Task: estimate the r2SCAN result for the Hf 4f core level of HfZrO4 in P-1 (reference: hafnium, in space group 194).
Answer: E_B referred to the valence-band maximum (VBM) 14.26 eV, core-level binding energy shift 0.06 eV, ΔBE (initial-state contribution) -1.85 eV and screening contribution to the core-level shift 1.91 eV

Task: estimate the r2SCAN+U result for La 3d5/2 core-level photoemission in orthorhombic FeLaO3.
Answer: E_B referred to the valence-band maximum (VBM) 829.69 eV